First-principles data

compound & symmetry & method & result \\
\hline
Mg2Sn2HgTe5 & Cm & PBEsol & unit cell volume (Z = 2) 564.4 Å³ \\
K₃Mn₂Cl₇ & I4/mmm & r2SCAN+U+rVV10 & unit cell volume 632.4 Å³; number of formula units Z 2 \\
HfO2 & Pbca & PBEsol & unit cell volume (24 atoms) 311.1 Å³ \\
NbMnB₄ & P6/mmm & r2SCAN & unit cell volume (Z = 1) 51.48 Å³ \\
Cr₂TeO₆ & P4₂/mnm & HSE06 & unit cell volume 186.1 Å³; number of formula units Z 2 \\
WMoS₄ & P-6m2 & SevenNet-0+D3(BJ) (machine-learned potential) & unit cell volume 103.0 Å³; number of atoms in the cell 6 \\
Mn₂Ni & I4/mmm & r2SCAN & unit cell volume 78.48 Å³; number of formula units Z 2 \\
Hf₃TaC₄ & P-43m & PET-MAD-S 1.6 (machine-learned potential) & unit cell volume (8 atoms) 122.9 Å³ \\
FeTe2 & Pa-3 & r2SCAN & unit cell volume (12 atoms) 296.4 Å³ \\
Pt₃Ge₅ & Pmn2₁ & r2SCAN & unit cell volume 574.1 Å³; number of formula units Z 4; volume per atom 17.94 Å³ \\
La₈P₄Se₃ & C2/m & PBEsol & unit cell volume (30 atoms) 852.5 Å³ \\
In2BiTe & P4/mmm & HSE06 & unit cell volume (Z = 1) 120.4 Å³ \\
NiRh4In3 & Im-3m & PBEsol & unit cell volume (Z = 2) 243.2 Å³; volume per atom 15.20 Å³ \\
W₂Ag & Fmmm & PET-OMAD-S (machine-learned potential) & unit cell volume 191.7 Å³; number of atoms in the cell 12 \\
L12 Ni₃Mn & - & PBEsol & unit cell volume (Z = 1) 43.07 Å³ \\
Ti₃TaIn₂C₂ & P3m1 & r2SCAN & unit cell volume 120.6 Å³; number of formula units Z 1 \\